Calculated properties

[r2SCAN+SOC] V4Cr3Al (space group P4/mmm): MAE density = 0.097 MJ/m³, magnetocrystalline anisotropy energy = 0.0090 meV per magnetic atom
[optB88-vdW] W2Al (space group I4/mcm): frequency of the lowest Γ-point optical mode (negative values denote imaginary frequencies) = 89.24 1/cm
[DFT-r2SCAN] MnZr4S8 (space group F-43m): magnetic moment = 0.00 μB per atom
[revTPSS] Rh4CuAl3 (space group Pmmm): N(E) within ~0.2 eV of E_F = 0.422 states/eV per atom
[r2SCAN+rVV10] chalcostibite-type CuSbSe2: copper electric field gradient (V_zz) = -0.58 ×10²¹ V/m², quadrupole asymmetry parameter for copper = 0.34, absolute value of the nuclear quadrupole coupling constant of copper = 3.10 MHz, highest-frequency Cu NQR line = 1.58 MHz, antimony electric field gradient (V_zz) = -20.4 ×10²¹ V/m², quadrupole asymmetry parameter for antimony = 0.13
[r2SCAN+SOC] In4AsP3 (space group Amm2) (remark: The undoped crystal's own electrons and holes change the coefficient by 10 μV/K or more up to 10¹⁸ per cm³ at 900 K, and the second set's often at heavier doping and lower temperature too. Those values hang on the gap, and on giving electrons and holes the same relaxation time. r2SCAN usually makes a gap too narrow. HSE06 gives these bands a gap of 1.06 eV): undoped electrical conductivity over relaxation time along the a axis at 600 K = 0.0023 ×10¹⁸ per Ω m s, undoped electrical conductivity over relaxation time along the a axis at 900 K = 0.050 ×10¹⁸ per Ω m s, ratio of b-axis electrical conductivity to relaxation time at 600 K without doping = 0.0022 ×10¹⁸ per Ω m s, ratio of b-axis electrical conductivity to relaxation time at 900 K without doping = 0.047 ×10¹⁸ per Ω m s, ratio of c-axis electrical conductivity to relaxation time at 600 K without doping = 0.0022 ×10¹⁸ per Ω m s, ratio of c-axis electrical conductivity to relaxation time at 900 K without doping = 0.048 ×10¹⁸ per Ω m s
[DFT-r2SCAN] Ba3In2MoO9 (space group Immm): C11 = 243 GPa, C12 = 88.4 GPa, C13 = 90.3 GPa, C22 = 241 GPa, C23 = 87.6 GPa, C33 = 242 GPa
[r2SCAN+SOC] Ba2Ca(PO4)2 (space group C2/m), conduction-band electrons: maximum power factor divided by relaxation time at 300 K = 3.4 ×10¹⁰ W/(m K² s), maximum power factor divided by relaxation time at 600 K = 9.2 ×10¹⁰ W/(m K² s), maximum power factor divided by relaxation time at 900 K = 16 ×10¹⁰ W/(m K² s)